## ilmenite-type ZnSnO3, -1% uniaxial deformation along [0001]
DFT-r2SCAN results
average strain perpendicular to the loading direction: 0.218 %

## Ca6S5Se (space group No. 12), -3% uniaxial deformation along [100]
DFT-PBEsol results
lowest optical phonon frequency at Γ (imaginary shown as negative): 125.6 cm⁻¹
orientationally averaged electronic relative permittivity ε_r,∞: 5.371
orientationally averaged refractive index in the long-wavelength limit: 2.317

## Y3Au2In (space group No. 123)
DFT-PBEsol results
lowest optical phonon frequency at Γ (imaginary shown as negative): 47.06 cm⁻¹

## K2CdGeSe4 (space group No. 121)
PET-OMat-S (machine-learned potential) results
single-crystal elastic constant C44: 6.49 GPa
Poisson's ratio (Voigt–Reuss–Hill average): 0.287
aggregate compressional wave velocity V_P: 2.854 km/s
isotropic aggregate V_S: 1.559 km/s
Debye temperature derived from elastic moduli: 168.2 K

## Sr4Pd3Au (space group No. 25)
DFT-r2SCAN results
density of states at the Fermi level: 0.36 per eV per atom

## CaLi (space group No. 221)
DFT-PBEsol results
density of states within about 0.2 eV of the Fermi energy: 0.983 states/eV per atom
average Fermi velocity: 5.013 10⁵ m/s
G_H: 9.60 GPa
Young's modulus (Voigt–Reuss–Hill average): 24.23 GPa
single-crystal elastic constant C11: 25.66 GPa
single-crystal elastic constant C12: 12.69 GPa

## Th2O(PO4)2 (space group No. 64), substitutional fluorine impurity at the oxygen site (FO), on the 4a site, fractional coordinates 0, 0, 0
r2SCAN with HSE06 band edges results
remark: further charges may be stable
zero-phonon line energy E_ZPL for capture of a hole by the defect with charge 0: 5.68 eV
Franck–Condon relaxation energy on hole trapping by the 0 charge state: 1.65 eV
average phonon energy for hole capture in charge state 0: 48 meV
classical barrier ΔE_b for non-radiative hole capture in the 0 charge state: 2.46 eV
emission peak energy for radiative hole capture in charge state 0: 4.03 eV
PL FWHM (300 K, hole capture, initial charge 0): 0.77 eV

## Ba2Ta2TeO10 (space group No. 61)
DFT-r2SCAN results
elastic stiffness C44: 35.4 GPa
elastic stiffness C55: 72.3 GPa
elastic stiffness C66: 41.8 GPa